According to PBEsol, tetragonal ScZr₂HgN (#123) has a volume of the conventional unit cell (5 atoms) of 86.63 Å³. At the r²SCAN+rVV10 level, trigonal CsAu₃S₂ (#164) shows a conventional cell volume (6 atoms) of 167.0 Å³.